2D heterostructure PtTeSe/MoₓW₁₋ₓSe₂ (x = 0.75) by r2SCAN+rVV10 with HSE06 band edges (remark: this method failed a lab check: barrier for holes) → VBO (Mo₀.₇₅W₀.₂₅Se₂ relative to PtTeSe) 0.0809 eV
2D heterostructure MoₓW₁₋ₓS₂ (x = 0.75)/WSeS by r2SCAN+rVV10 with HSE06 band edges (remark: this method failed a lab check: barrier for holes) → VBO (WSeS relative to Mo₀.₇₅W₀.₂₅S₂) 0.234 eV
GaS on Mo0.75W0.25Se2 by r2SCAN+rVV10 with HSE06 band edges (remark: this method failed a lab check: barrier for holes) → VBO (Mo₀.₇₅W₀.₂₅Se₂ relative to GaS) 1.285 eV
2D heterostructure SnS/PtTe₂ by r2SCAN+rVV10 with HSE06 band edges (remark: this method failed a lab check: barrier for holes) → VBO (PtTe₂ relative to SnS) 0.670 eV
MgI2 on WTeSe by r2SCAN+rVV10 with HSE06 band edges (remark: this method failed a lab check: barrier for holes) → VBO (WTeSe relative to MgI₂) 1.37 eV
2D heterostructure MoₓW₁₋ₓSe₂ (x = 0.25)/ZrSe₂ by r2SCAN+rVV10 with HSE06 band edges (remark: this method failed a lab check: barrier for holes) → VBO (ZrSe₂ relative to Mo₀.₂₅W₀.₇₅Se₂) -0.595 eV
2D heterostructure MoₓW₁₋ₓSe₂ (x = 0.5)/WSSe by r2SCAN+rVV10 with HSE06 band edges (remark: this method failed a lab check: barrier for holes) → VBO (WSSe relative to Mo₀.₅W₀.₅Se₂) 0.194 eV